| Compound | Space group | System | Method | Result | lab value |
|---|---|---|---|---|---|
| AlB4N5 | I-4m2 | (001) plane strained biaxially by -2.25% | HSE06+BSE | lowest direct exciton binding energy 0.387 eV; refractive index at 589 nm including excitonic effects 2.142 | - |
| Sc2Ge2O7 | C2/m | at 9 GPa | G0W0+BSE | lowest direct exciton binding energy 1.014 eV; optical gap (lowest bright exciton) 6.577 eV; refractive index at 589 nm including excitonic effects 1.870 | Sc2Ge2O7 (C2/m) at ambient pressure: refractive index = 1.847 |
| CaC2N2S2 | C2/c | - | HSE06+BSE | lowest direct exciton binding energy 1.369 eV; refractive index at 589 nm including excitonic effects 2.074 | - |